Computed values

Calculations on Pb2Ti7SnO20 in P2/c, monoclinic with r²SCAN+rVV10 yield a unit cell volume of 654.0 Å³ and a number of atoms in the cell of 60.
Calculations on SrPt3Si2 in P6/mmm, hexagonal with revTPSS yield a unit cell volume (Z = 1) of 103.9 Å³ and a volume per atom of 17.32 Å³.